RuTlF6 (R-3m), (11-20)-oriented surface, 11.6 Å film by r2SCAN → surface energy per unit area 0.10 J/m²